crystal	symmetry	system	method	remark	result
rhombohedral Bi2CaTe4	R-3m	-	HSEsol	-	volume 33.6 A^3/atom
diamond-cubic C	Fd-3m	V(C)-mediated Al(C) diffusion, q=-2, unpaired electrons: 1	HSE06 hybrid DFT	The r2SCAN search in the smaller supercell gave a path whose top lies 0.2 eV above this path's highest saddle in that same cell	three-dimensional migration energy 7.31 eV; highest TS energy among impurity hops 7.31 eV